Simulation summary

Q: What does r2SCAN+rVV10 give for C₄H₂N₂O₄ in P2₁2₁2₁?
A: The unit cell volume is 455.0 Å³ and the number of formula units Z is 4.

Q: What does PBEsol give for Heusler MnNi₂Al?
A: The unit cell volume (16 atoms) is 186.4 Å³ and the volume per atom is 11.65 Å³.

Q: What does r²SCAN give for ThHfPd₆ in P6₃/mmc?
A: The unit cell volume (16 atoms) is 274.4 Å³.

Task: estimate the r2SCAN+rVV10 result for Zn₃BeTe₄ in P3m1.
Answer: unit cell volume 213.6 Å³ and number of atoms in the cell 8

Q: What does r²SCAN give for Ba₄ScNb₃O₁₂ in Im3̄m?
A: The unit cell volume is 555.6 Å³ and the number of atoms in the cell is 40.

Task: estimate the r2SCAN+U result for NiNb₂O₆ in C2/c.
Answer: unit cell volume 527.8 Å³ and number of formula units Z 4

Task: estimate the PBEsol result for Ni₂PtB₃ in C2/m.
Answer: unit cell volume 228.8 Å³, number of formula units Z 4 and volume per atom 9.533 Å³

Q: What does r²SCAN give for MgIr8Ga7 in Pm-3m?
A: The unit cell volume is 221.8 Å³ and the number of atoms in the cell is 16.

Task: estimate the PBEsol result for Pb2ScNbO6 in Pmm2.
Answer: unit cell volume 136.4 Å³ and number of atoms in the cell 10

Q: What does PBEsol give for HfTiTaN₃ in I4mm?
A: The unit cell volume is 125.9 Å³ and the number of formula units Z is 2.

Task: estimate the PBEsol result for Hf₃Pt in Pm3̄n.
Answer: unit cell volume (Z = 2) 151.3 Å³

Q: What does r²SCAN give for Ga₅AlSb₆ in P3m1?
A: The unit cell volume is 347.2 Å³ and the number of atoms in the cell is 12.

Task: estimate the HSE06 result for BaSrAg₆In in P3m1.
Answer: unit cell volume (Z = 1) 222.9 Å³ and volume per atom 24.76 Å³

Task: estimate the PBEsol result for Ti2NbMo3 in Pm.
Answer: unit cell volume 94.53 Å³ and number of atoms in the cell 6

Task: estimate the PBE result for 2H-SrNiO₃.
Answer: unit cell volume 122.9 Å³, number of formula units Z 2 and volume per atom 12.29 Å³

Task: estimate the AM05 result for Si₃O₄ in Pbam.
Answer: unit cell volume 141.1 Å³, number of atoms in the cell 14 and volume per atom 10.08 Å³